Simulation summary

srebrodolskite (dicalcium ferrite), 300 K
functional: r2SCAN+U
cubic forces at classical thermal displacements percent of harmonic: 17
four phonon percent of heat carrying phonons scattering: 7
tunnelling percent of conductivity: 22

Pd₂Sc₂Si in #15
functional: r2SCAN meta-GGA
states at the Fermi level: 0.46 per eV per atom

TlKO₂ in #166, electrons in the conduction band
functional: HSE06 + spin-orbit coupling
highest power factor over relaxation time (300 K): 2.3 ×10¹⁰ W/(m K² s)
highest power factor over relaxation time (600 K): 6.5 ×10¹⁰ W/(m K² s)
highest power factor over relaxation time (900 K): 12 ×10¹⁰ W/(m K² s)

AgNi₄Y₂Ge₃ in #115
functional: r2SCAN meta-GGA
elastic constant (C11): 188 GPa
elastic constant (C12): 77.5 GPa
elastic constant (C13): 121 GPa
elastic constant (C33): 165 GPa
elastic constant (C44): 42.9 GPa
elastic constant (C66): 29.6 GPa